SrB4S7 (Pmn21), evaluated at temperature T = 300 K by DFT-r2SCAN → frequency below which heat is carried (50%) 70 cm-1, frequency below which heat is carried (90%) 320 cm-1
La2MgTiO6 (P21/c), evaluated at temperature T = 300 K by DFT-r2SCAN → frequency below which heat is carried (50%) 55 cm-1, frequency below which heat is carried (90%) 236 cm-1
CuGa5Se8 (P-42m), evaluated at temperature T = 300 K by DFT-r2SCAN → frequency below which heat is carried (50%) 39 cm-1, frequency below which heat is carried (90%) 79 cm-1
NiCoGaO4 (P4122), evaluated at temperature T = 300 K by r²SCAN+U → frequency below which heat is carried (50%) 79 cm-1, frequency below which heat is carried (90%) 144 cm-1
YbBr2 (Pbca), evaluated at temperature T = 300 K by r²SCAN+rVV10 → frequency below which heat is carried (50%) 28 cm-1, frequency below which heat is carried (90%) 87 cm-1
CuGaGeTe4 (I-4), evaluated at temperature T = 600 K by r²SCAN+rVV10 → frequency below which heat is carried (50%) 34 cm-1, frequency below which heat is carried (90%) 68 cm-1
stannite CuZn2GaSe4, evaluated at temperature T = 300 K by DFT-r2SCAN → frequency below which heat is carried (50%) 37 cm-1, frequency below which heat is carried (90%) 82 cm-1
CuAuF5 (P-1), evaluated at temperature T = 300 K by DFT-r2SCAN → frequency below which heat is carried (50%) 53 cm-1, frequency below which heat is carried (90%) 247 cm-1
Ca3Fe2N4 (Imm2), evaluated at temperature T = 300 K by DFT-r2SCAN → frequency below which heat is carried (50%) 65 cm-1, frequency below which heat is carried (90%) 192 cm-1
BaEr2Se4 (Pnma), at 300 K by r²SCAN+rVV10 → frequency below which heat is carried (50%) 39 cm-1, frequency below which heat is carried (90%) 91 cm-1
CaMg2Bi2 (P-3m1), evaluated at temperature T = 300 K by r²SCAN+rVV10 → frequency below which heat is carried (50%) 39 cm-1, frequency below which heat is carried (90%) 68 cm-1
Sr2AgBiO6 (P21/c), at 600 K by DFT-r2SCAN → frequency below which heat is carried (50%) 43 cm-1, frequency below which heat is carried (90%) 136 cm-1
Cu3NbSe2S2 (Cmm2), evaluated at temperature T = 300 K by DFT-r2SCAN → frequency below which heat is carried (50%) 43 cm-1, frequency below which heat is carried (90%) 65 cm-1
LiGe2N3 (Cmc21), evaluated at temperature T = 300 K by DFT-r2SCAN → frequency below which heat is carried (50%) 89 cm-1, frequency below which heat is carried (90%) 203 cm-1
Ca3BiTe (Cmce), evaluated at temperature T = 600 K by r²SCAN+rVV10 → frequency below which heat is carried (50%) 29 cm-1, frequency below which heat is carried (90%) 96 cm-1
CrW3S8 (P-6m2), evaluated at temperature T = 300 K by r²SCAN+rVV10 → frequency below which heat is carried (50%) 102 cm-1, frequency below which heat is carried (90%) 150 cm-1